Calculated properties

[DFT (r2SCAN)] Rh5W3 [Amm2, orthorhombic]: W 5d orbital occupancy per atom = 4.8, normalized first moment of the occupied W 5d projected density of states about EF = -3.05 eV, Rh 4d orbital occupancy per atom = 8.2, normalized first moment of the occupied Rh 4d projected density of states about EF = -3.40 eV
[B3LYP] AuNO2F6 [P2/m, monoclinic], at 1 gigapascals: computed Eg^dir = 4.358 eV
[DFT (r2SCAN)] Cr5NaSe8 [C2/m, monoclinic]: second-order elastic constant C11 = 85.5 GPa, second-order elastic constant C12 = 28.8 GPa, second-order elastic constant C13 = 36.3 GPa, second-order elastic constant C22 = 121 GPa, second-order elastic constant C23 = 28.1 GPa, second-order elastic constant C33 = 75.8 GPa
[r2SCAN with HSE06 band edges] Hf3ZrO8 [I-42m], Hf vacancy, site 4d at 0 0.5 0.25 (remark: From another starting structure this defect rearranged the whole cell, so a lower form exists, its energies are upper limits, and its levels may be wrong): unpaired-electron count n_unp at a net charge of +2 = 0.00, unpaired-electron count n_unp at a net charge of +1 = 1, unpaired-electron count n_unp at a net charge of -4 = 0.00
[r2SCAN+U] InFeF6 [P-31c, trigonal]: vibrational free energy at 50 K = 52 meV per atom, vibrational free energy at 100 K = 50 meV per atom, vibrational free energy at 200 K = 38 meV per atom, vibrational free energy at 298 K = 17 meV per atom, vibrational free energy at 600 K = -85 meV per atom, vibrational free energy at 1000 K = -279 meV per atom
[hybrid DFT (HSE06)] NbRbCsF6 [P-31c, trigonal]: largest unsigned sphere-projected magnetic moment among niobium sites = 0.49 μB
[r2SCAN+rVV10] C13H18N4O3 [C2/c]: ΔE_hull = 150 meV per atom, crystal binding energy relative to isolated atoms = 4.73 eV atom⁻¹, mass density = 1.40 g/cm^3
[DFT (r2SCAN)] In2Ba2Sb3 [C2/m, monoclinic]: shear modulus of elasticity = 13 GPa, E = 34 GPa
[DFT (r2SCAN)] Be23Ti6 [Fm-3m, cubic]: Fermi-level DOS projected onto Ti 3d orbitals (per eV per Ti atom) = 0.90
[r2SCAN+U] Cr3Ca5O12 [Pnma, orthorhombic]: formation energy per atom = -2.73 eV atom⁻¹
[r2SCAN with HSE06 band edges] TiSrO3 [R-3c, rhombohedral], titanium-site cobalt (Co(Ti)), Δμ at the growth limit of lowest defect ΔHf (remark: further charges may be stable; By its imaginary polar vibration the perfect crystal would distort at 0 K, and these numbers are for the undistorted form): formation energy E_f of the defect with charge 0 for a Fermi level at the top of the valence band = 0.63 eV, formation energy E_f of the defect with charge -1 for a Fermi level at the top of the valence band = 1.86 eV, formation energy E_f of the defect with charge -2 for a Fermi level at the top of the valence band = 4.28 eV
[r2SCAN+rVV10] In2(C2O4)(SeO3)2·4H2O [P-1, triclinic]: vibrational free energy at 50 K = 148 meV per atom, vibrational free energy at 100 K = 146 meV per atom, vibrational free energy at 200 K = 138 meV per atom, vibrational free energy at 298 K = 123 meV per atom, vibrational free energy at 600 K = 52 meV per atom, vibrational free energy at 1000 K = -88 meV per atom
[DFT (r2SCAN)] Ga4Cr2Sc [I4/mmm, tetragonal] (remark: With all its spins parallel, the crystal lies 169 meV per spin above this order in r2SCAN, which is far less than in the model. So its spins don't follow the model, and none of these values can be relied on): mean atomic spin moment of chromium including its induced spin density = 2.8 μB
[DFT (r2SCAN)] Be3Rb2S4 [Ibam, orthorhombic]: average electron effective mass = 0.49 m_0
[r2SCAN+rVV10] GaInAg2Te4 [I-4, tetragonal]: shear modulus of elasticity = 15.3 GPa, E = 41.4 GPa, Poisson's coefficient ν = 0.35, mass density = 5.95 g/cm^3, hydrostatic bulk modulus = 46.8 GPa, universal elastic anisotropy (AU) = 0.85
[DFT (r2SCAN)] Al3Ti2Hf3 [P63/mcm, hexagonal]: Fermi-level density of states g(EF) in the presence of SOC = 0.86 per eV per atom, cohesive energy with SOC = 5.16 eV atom⁻¹